Calculated properties

DFT-LDA gives monoclinic In2PdAgAu2 in #5 a volume of the conventional unit cell (Z = 2) of 206.5 Å³. r2SCAN meta-GGA gives Co2IrNi3GeSi5 in Pmm2 a unit cell volume of 142.6 Å³ and a number of atoms in the cell of 12. r2SCAN meta-GGA gives monoclinic rubidium ozonide in #14 a volume of the unit cell (16 atoms) of 283.0 Å³. r2SCAN meta-GGA predicts that hexagonal silicon dioxide in #192 has a unit-cell volume (Z = 18) of 769.5 Å³. r2SCAN meta-GGA gives tetragonal Cd2AgZr in #123 a unit cell volume of 81.73 Å³, a number of formula units Z of 1 and a volume per atom of 20.43 Å³. PET-OMat-S (machine-learned potential) gives orthorhombic Pt2CoMn in #47 a unit cell volume of 52.19 Å³ and a number of atoms in the cell of 4. r2SCAN+rVV10 gives monoclinic C12H13Cl3O in #4 a cell volume V (Z = 2) of 610.7 Å³ and a volume per atom of 10.53 Å³. vdW-DF-C09 gives rhombohedral bismuth arsenide in #160 a unit-cell volume (hexagonal axes) of 168.8 Å³ and a number of formula units Z of 3. revPBE+D3 gives iseite (Mo3Mn2O8) (remark: D3 may have made this false) a conventional cell volume of 294.1 Å³ and a number of atoms in the cell of 26. DFT (PBE) predicts that wurtzite magnesia in #186 has a unit-cell volume (Z = 2) of 49.91 Å³. r2SCAN meta-GGA predicts that monoclinic InRh2Y2 in #15 has a cell volume V (20 atoms) of 428.0 Å³. r2SCAN meta-GGA predicts that tetragonal SnNiHf10Sb4 in #97 has a cell volume V of 665.3 Å³, a number of atoms in the cell of 32 and a volume per atom of 20.79 Å³.